formula  symmetry  functional  remark  result
CsMgBeCl5  P1  PET-MAD-S 1.6 (machine-learned potential)  -  unit-cell volume 228.4 Å³; number of formula units Z 1; volume per atom 28.56 Å³
CuPt-ordered InGaSb2  R3m  revPBE  -  cell volume (hexagonal axes) 408.1 Å³; number of formula units Z 3
Na$_{2}$O  Pn$\bar{3}$m  DFT (PBEsol)  -  unit cell volume (Z = 2) 124.8 Å³
FeNi$_{3}$S$_{8}$  R$\bar{3}$  PET-OMat-S (machine-learned potential)  -  unit cell volume (hexagonal axes) 516.1 Å³; number of atoms in the cell 36
Pt$_{2}$RhGe  Fmmm  r2SCAN meta-GGA  -  cell volume (Z = 8) 473.0 Å³
anti-Ruddlesden-Popper Ca$_{4}$Sb$_{2}$O  -  r2SCAN meta-GGA  -  cell volume V (14 atoms) 357.4 Å³; volume per atom 25.53 Å³
C$_{8}$H$_{2}$F$_{4}$O$_{4}$  C2/m  SevenNet-0+D3(BJ) (machine-learned potential)  doubtful: it relaxed to a cell whose proportions differ from the given one's by over 8%  cell volume 487.3 Å³; number of atoms in the cell 36
Li$_{3}$Fe$_{2}$V$_{3}$O$_{8}$  P$\bar{1}$  r2SCAN+U  -  cell volume V (16 atoms) 150.2 Å³
SnTe2  P-3m1  vdW-DF3-opt2  -  unit cell volume (3 atoms) 93.36 Å³
Ru$_{10}$SiGe  C2/m  HSE06 hybrid DFT  -  cell volume V (24 atoms) 321.3 Å³; volume per atom 13.39 Å³
Ir$_{2}$CoPt  R3m  r2SCAN meta-GGA  -  unit-cell volume (hexagonal axes, Z = 3) 165.7 Å³
Cm$_{6}$NiSbAs  P$\bar{6}$  r2SCAN meta-GGA  -  unit cell volume 242.2 Å³; number of atoms in the cell 9; volume per atom 26.91 Å³
CuFeS$_{2}$  I$\bar{4}$  DFT (PBEsol)  -  unit cell volume 270.5 Å³; number of formula units Z 4
Ti$_{4}$C$_{3}$N  R$\bar{3}$m  r2SCAN meta-GGA  -  unit cell volume (hexagonal axes) 239.0 Å³; number of formula units Z 3; volume per atom 9.960 Å³
LaMn$_{3}$V$_{4}$O$_{12}$  Im$\bar{3}$  r2SCAN+U  -  cell volume V 419.6 Å³; number of formula units Z 2
BaCaZr$_{2}$O$_{6}$  Amm2  r2SCAN meta-GGA  -  conventional cell volume 290.3 Å³; number of formula units Z 2